First-principles data

Ca6PtI10 [P-3m1] was studied in r2SCAN, where its cell volume (17 atoms) equals 682.0 Å³. Within LDA, lanthanum lutetium oxide [P-6m2] is found to have a cell volume of 95.80 Å³ and a number of formula units Z of 1. Within r2SCAN+rVV10, ZrWTe4 [P-1] is found to have a cell volume (Z = 12) of 2106 Å³ and a volume per atom of 29.25 Å³. Within r2SCAN, Ta3W [R-3m] is found to have a cell volume (hexagonal axes, 12 atoms) of 208.5 Å³ and a volume per atom of 17.38 Å³.